With r2SCAN + SOC, we obtain for n-type conduction in MoO₃ (No. 33) a peak τ-scaled power factor σS²/τ at 300 K of 20 ×10¹⁰ W/(m K² s), a peak τ-scaled power factor σS²/τ at 600 K of 47 ×10¹⁰ W/(m K² s) and a peak τ-scaled power factor σS²/τ at 900 K of 69 ×10¹⁰ W/(m K² s).
Calculations on n-type conduction in SbAsO₄ (No. 11) with r2SCAN + SOC yield a peak τ-scaled power factor σS²/τ at 300 K of 17 ×10¹⁰ W/(m K² s), a peak τ-scaled power factor σS²/τ at 600 K of 47 ×10¹⁰ W/(m K² s) and a peak τ-scaled power factor σS²/τ at 900 K of 71 ×10¹⁰ W/(m K² s).
Calculations on p-type transport in Sr₅Bi₂O₂ (No. 123) with HSE06 + SOC yield a peak τ-scaled power factor σS²/τ at 300 K under the constraint abs(S) ≥ 100 μV K⁻¹ of 2.2 ×10¹⁰ W/(m K² s).
Calculations on n-type conduction in BaCu₂SiS₄ (No. 23) with HSE06 + SOC yield a peak τ-scaled power factor σS²/τ at 300 K under the constraint abs(S) ≥ 100 μV K⁻¹ of 2.8 ×10¹⁰ W/(m K² s), a peak τ-scaled power factor σS²/τ at 600 K under the constraint abs(S) ≥ 100 μV K⁻¹ of 9.3 ×10¹⁰ W/(m K² s) and a peak τ-scaled power factor σS²/τ at 900 K under the constraint abs(S) ≥ 100 μV K⁻¹ of 21 ×10¹⁰ W/(m K² s).
With r2SCAN + SOC, we obtain for p-type transport in Y₃BiO₇ (No. 63) a peak τ-scaled power factor σS²/τ at 300 K of 7.2 ×10¹⁰ W/(m K² s), a peak τ-scaled power factor σS²/τ at 600 K of 16 ×10¹⁰ W/(m K² s) and a peak τ-scaled power factor σS²/τ at 900 K of 20 ×10¹⁰ W/(m K² s).
With HSE06 + SOC, we obtain for p-type transport in Ba₂CaPd₃O₆ (No. 69) a peak τ-scaled power factor σS²/τ at 300 K of 9.9 ×10¹⁰ W/(m K² s), a peak τ-scaled power factor σS²/τ at 600 K of 10 ×10¹⁰ W/(m K² s) and a peak τ-scaled power factor σS²/τ at 900 K of 9.1 ×10¹⁰ W/(m K² s).
With r2SCAN + SOC, we obtain for n-type conduction in Rb₃Sb₂Br₉ (No. 164) a peak τ-scaled power factor σS²/τ at 300 K of 11 ×10¹⁰ W/(m K² s), a peak τ-scaled power factor σS²/τ at 600 K of 20 ×10¹⁰ W/(m K² s) and a peak τ-scaled power factor σS²/τ at 900 K of 25 ×10¹⁰ W/(m K² s).
Calculations on n-type conduction in Hf₂N₂S (No. 71) with r2SCAN + SOC yield a peak τ-scaled power factor σS²/τ at 300 K under the constraint abs(S) ≥ 100 μV K⁻¹ of 9.5 ×10¹⁰ W/(m K² s).
Calculations on n-type conduction in PbFCl-type SmOCl with r2SCAN + SOC yield a peak τ-scaled power factor σS²/τ at 300 K under the constraint abs(S) ≥ 100 μV K⁻¹ of 3.1 ×10¹⁰ W/(m K² s) and a peak τ-scaled power factor σS²/τ at 600 K under the constraint abs(S) ≥ 100 μV K⁻¹ of 9.4 ×10¹⁰ W/(m K² s).
Calculations on holes in AgGa5Se4S4 (P-42m) with r2SCAN + SOC (remark: The undoped crystal's own electrons and holes change the coefficient by 10 μV/K or more up to 10¹⁸ per cm³ at 900 K, and the second set's often at heavier doping and lower temperature too. Those values hang on the gap, and on giving electrons and holes the same relaxation time. r2SCAN usually makes a gap too narrow. HSE06 gives these bands a gap of 1.49 eV) yield a peak τ-scaled power factor σS²/τ at 300 K of 17 ×10¹⁰ W/(m K² s), a peak τ-scaled power factor σS²/τ at 600 K of 34 ×10¹⁰ W/(m K² s) and a peak τ-scaled power factor σS²/τ at 900 K of 50 ×10¹⁰ W/(m K² s).
With HSE06 + SOC, we obtain for p-type transport in BaZnTiSe₄ (No. 125) a peak τ-scaled power factor σS²/τ at 300 K of 8.2 ×10¹⁰ W/(m K² s), a peak τ-scaled power factor σS²/τ at 600 K of 18 ×10¹⁰ W/(m K² s) and a peak τ-scaled power factor σS²/τ at 900 K of 23 ×10¹⁰ W/(m K² s).
Calculations on p-type transport in Ag₆GeO₄(SO₄) (No. 141) with HSE06 + SOC yield a peak τ-scaled power factor σS²/τ at 300 K of 4.7 ×10¹⁰ W/(m K² s), a peak τ-scaled power factor σS²/τ at 600 K of 9.8 ×10¹⁰ W/(m K² s) and a peak τ-scaled power factor σS²/τ at 900 K of 12 ×10¹⁰ W/(m K² s).
Calculations on electrons in Al8SbAs7 (F-43m) with HSE06 + SOC yield a peak τ-scaled power factor σS²/τ at 300 K under the constraint abs(S) ≥ 100 μV K⁻¹ of 2.0 ×10¹⁰ W/(m K² s), a peak τ-scaled power factor σS²/τ at 600 K under the constraint abs(S) ≥ 100 μV K⁻¹ of 9.5 ×10¹⁰ W/(m K² s) and a peak τ-scaled power factor σS²/τ at 900 K under the constraint abs(S) ≥ 100 μV K⁻¹ of 38 ×10¹⁰ W/(m K² s).
Calculations on p-type transport in BaSrMgTeO₆ (No. 216) with HSE06 + SOC yield a peak τ-scaled power factor σS²/τ at 300 K of 32 ×10¹⁰ W/(m K² s), a peak τ-scaled power factor σS²/τ at 600 K of 57 ×10¹⁰ W/(m K² s) and a peak τ-scaled power factor σS²/τ at 900 K of 68 ×10¹⁰ W/(m K² s).
With HSE06 + SOC, we obtain for holes in hexagonal BaTiO3 (P63/mmc) a peak τ-scaled power factor σS²/τ at 300 K of 7.9 ×10¹⁰ W/(m K² s), a peak τ-scaled power factor σS²/τ at 600 K of 22 ×10¹⁰ W/(m K² s) and a peak τ-scaled power factor σS²/τ at 900 K of 30 ×10¹⁰ W/(m K² s).
Calculations on n-type conduction in Ba₃CaSn₂O₆ (No. 164) with r2SCAN + SOC yield a peak τ-scaled power factor σS²/τ at 300 K under the constraint abs(S) ≥ 100 μV K⁻¹ of 10 ×10¹⁰ W/(m K² s).
Calculations on holes in pyrite-type GeN2 (Pa-3) with HSE06 + SOC yield a peak τ-scaled power factor σS²/τ at 300 K of 22 ×10¹⁰ W/(m K² s), a peak τ-scaled power factor σS²/τ at 600 K of 53 ×10¹⁰ W/(m K² s) and a peak τ-scaled power factor σS²/τ at 900 K of 90 ×10¹⁰ W/(m K² s).
Calculations on n-type conduction in α-LiErO₂ with r2SCAN + SOC yield a peak τ-scaled power factor σS²/τ at 600 K under the constraint abs(S) ≥ 100 μV K⁻¹ of 8.0 ×10¹⁰ W/(m K² s) and a peak τ-scaled power factor σS²/τ at 900 K under the constraint abs(S) ≥ 100 μV K⁻¹ of 17 ×10¹⁰ W/(m K² s).
Calculations on p-type transport in BaReH₉ (No. 194) with HSE06 + SOC yield a peak τ-scaled power factor σS²/τ at 900 K of 24 ×10¹⁰ W/(m K² s).
With HSE06 + SOC, we obtain for n-type conduction in LiLaGe₂ (No. 62) a peak τ-scaled power factor σS²/τ at 600 K of 0.26 ×10¹⁰ W/(m K² s) and a peak τ-scaled power factor σS²/τ at 900 K of 1.7 ×10¹⁰ W/(m K² s).
Calculations on p-type transport in Ba₅ZrN₄F₂ (No. 38) with HSE06 + SOC yield a peak τ-scaled power factor σS²/τ at 300 K of 7.5 ×10¹⁰ W/(m K² s), a peak τ-scaled power factor σS²/τ at 600 K of 18 ×10¹⁰ W/(m K² s) and a peak τ-scaled power factor σS²/τ at 900 K of 29 ×10¹⁰ W/(m K² s).
With HSE06 + SOC, we obtain for n-type conduction in iridarsenite (IrAs₂) a peak τ-scaled power factor σS²/τ at 300 K under the constraint abs(S) ≥ 100 μV K⁻¹ of 12 ×10¹⁰ W/(m K² s).
Calculations on n-type conduction in RhF₃ (No. 167) with HSE06 + SOC yield a peak τ-scaled power factor σS²/τ at 300 K of 33 ×10¹⁰ W/(m K² s), a peak τ-scaled power factor σS²/τ at 600 K of 62 ×10¹⁰ W/(m K² s) and a peak τ-scaled power factor σS²/τ at 900 K of 76 ×10¹⁰ W/(m K² s).
Calculations on p-type transport in Y₃ScO₆ (No. 148) with r2SCAN + SOC (remark: The holes are so heavy that they may hop rather than move in bands, which the calculation assumes) yield a peak τ-scaled power factor σS²/τ at 300 K of 13 ×10¹⁰ W/(m K² s), a peak τ-scaled power factor σS²/τ at 600 K of 14 ×10¹⁰ W/(m K² s) and a peak τ-scaled power factor σS²/τ at 900 K of 14 ×10¹⁰ W/(m K² s).
Calculations on electrons in BaF4 (P21/m) with r2SCAN + SOC yield a peak τ-scaled power factor σS²/τ at 300 K of 57 ×10¹⁰ W/(m K² s), a peak τ-scaled power factor σS²/τ at 600 K of 41 ×10¹⁰ W/(m K² s) and a peak τ-scaled power factor σS²/τ at 900 K of 30 ×10¹⁰ W/(m K² s).
With r2SCAN + SOC, we obtain for electrons in Ag3Bi3SnSe8 (R-3m) (remark: The undoped crystal's own electrons and holes change the coefficient by 10 μV/K or more up to 10¹⁹ per cm³ at 300 K, up to 10²⁰ at 600 K and up to 10²⁰ at 900 K, and the second set's often at heavier doping and lower temperature too. Those values, of which some even have their sign reversed, hang on the gap, and on giving electrons and holes the same relaxation time. r2SCAN usually makes a gap too narrow. HSE06 gives these bands a gap of 0.45 eV) a peak τ-scaled power factor σS²/τ at 300 K of 6.8 ×10¹⁰ W/(m K² s), a peak τ-scaled power factor σS²/τ at 600 K of 17 ×10¹⁰ W/(m K² s) and a peak τ-scaled power factor σS²/τ at 900 K of 24 ×10¹⁰ W/(m K² s).
With HSE06 + SOC, we obtain for p-type transport in HgAl₂Se₄ (No. 227) a peak τ-scaled power factor σS²/τ at 300 K of 24 ×10¹⁰ W/(m K² s), a peak τ-scaled power factor σS²/τ at 600 K of 49 ×10¹⁰ W/(m K² s) and a peak τ-scaled power factor σS²/τ at 900 K of 63 ×10¹⁰ W/(m K² s).
Calculations on n-type conduction in Ag₃WO₃F₃ (No. 146) with HSE06 + SOC yield a peak τ-scaled power factor σS²/τ at 300 K of 3.8 ×10¹⁰ W/(m K² s), a peak τ-scaled power factor σS²/τ at 600 K of 10 ×10¹⁰ W/(m K² s) and a peak τ-scaled power factor σS²/τ at 900 K of 19 ×10¹⁰ W/(m K² s).
With HSE06 + SOC, we obtain for n-type conduction in BS₂F₃ (No. 15) a peak τ-scaled power factor σS²/τ at 300 K of 16 ×10¹⁰ W/(m K² s), a peak τ-scaled power factor σS²/τ at 600 K of 28 ×10¹⁰ W/(m K² s) and a peak τ-scaled power factor σS²/τ at 900 K of 34 ×10¹⁰ W/(m K² s).
Calculations on n-type conduction in Ba₃SrO₄ (No. 221) with HSE06 + SOC yield a peak τ-scaled power factor σS²/τ at 300 K of 11 ×10¹⁰ W/(m K² s), a peak τ-scaled power factor σS²/τ at 600 K of 30 ×10¹⁰ W/(m K² s) and a peak τ-scaled power factor σS²/τ at 900 K of 55 ×10¹⁰ W/(m K² s).
With r2SCAN + SOC, we obtain for p-type transport in Sr₆Cu(CN₂)₂N₃ (No. 14) (remark: The undoped crystal's own electrons and holes change the coefficient by 10 μV/K or more up to 10¹⁸ per cm³ at 900 K, and the second set's often at heavier doping and lower temperature too. Those values hang on the gap, and on giving electrons and holes the same relaxation time. r2SCAN usually makes a gap too narrow. HSE06 gives these bands a gap of 2.31 eV; The holes are so heavy that they may hop rather than move in bands, which the calculation assumes) a peak τ-scaled power factor σS²/τ at 300 K of 7.8 ×10¹⁰ W/(m K² s), a peak τ-scaled power factor σS²/τ at 600 K of 7.2 ×10¹⁰ W/(m K² s) and a peak τ-scaled power factor σS²/τ at 900 K of 6.9 ×10¹⁰ W/(m K² s).
With HSE06 + SOC, we obtain for holes in LuBi3O6 (R-3) a peak τ-scaled power factor σS²/τ at 300 K of 11 ×10¹⁰ W/(m K² s), a peak τ-scaled power factor σS²/τ at 600 K of 12 ×10¹⁰ W/(m K² s) and a peak τ-scaled power factor σS²/τ at 900 K of 14 ×10¹⁰ W/(m K² s).